monoclinic Sc6Zr3SO2 (C2/m) (+2.25% shear strain between [001] and [010]) was studied in AM05, where its DOS near E_F (about ±0.4 eV) equals 0.969 states/eV per atom.
A neutral La vacancy in LaNi3Cu2 (P6/mmm) (36-atom cell) was studied in HSE12s, where its DOS near E_F (about ±0.4 eV) equals 0.346 states/eV per atom.
orthorhombic MoVS3Se (Pmm2) was studied in optB88-vdW, where its DOS near E_F (about ±0.4 eV) equals 0.552 states/eV per atom.
Mn3PdPt2Ni6 (C2/m) was studied in DFT-PBEsol, where its DOS near E_F (about ±0.4 eV) equals 1.071 states/eV per atom, its spin polarization near E_F equals 16.75 %, its modulus of rigidity (Hill average) equals 101.4 GPa, its Young's modulus (Voigt–Reuss–Hill average) equals 261.8 GPa, its max. Γ phonon freq. (computed cell) equals 280.0 cm⁻¹ and its maximum site-projected spin moment equals 3.332 μB.
Within rMS-RPBEl, MoSi (Pnma) (remark: doubtful: the average over energy may be far from the value at the Fermi level itself, and can even change the other way) is found to have a DOS near E_F (about ±0.4 eV) of 0.433 states/eV per atom.
Within DFT-PBEsol, boron incorporated on the carbon sublattice (B(C)) (next to 4 Si) in orthorhombic GeSi2C2Sn (Pmm2) (1 in 8) is found to have a DOS near E_F (about ±0.4 eV) of 0.162 states/eV per atom.
A neutral vacant phosphorus site (Va(P)) (site 3 of 4) in rhombohedral Au4InP10 (R3m) (30-atom cell) was studied in DFT-r2SCAN, where its DOS near E_F (about ±0.4 eV) equals 0.243 states/eV per atom.
rhombohedral Ca4Y3ScTe8 (R-3m) was studied in optB88-vdW, where its DOS near E_F (about ±0.4 eV) equals 0.506 states/eV per atom.
Se substituting for W in WAs2 (C2/m) (1 in 12) was studied in DFT-r2SCAN, where its DOS near E_F (about ±0.4 eV) equals 0.361 states/eV per atom.
Indium incorporated on the scandium sublattice (In(Sc)) (8-fold site) in hexagonal Sc5Sb3S (P6_3/mcm) (5% In) was studied in DFT-HSE06, where its DOS near E_F (about ±0.4 eV) equals 0.529 states/eV per atom.
SrCu5 (F-43m) was studied in DFT-PBEsol, where its DOS near E_F (about ±0.4 eV) equals 0.484 states/eV per atom and its max. Γ phonon freq. (computed cell) equals 268.7 cm⁻¹.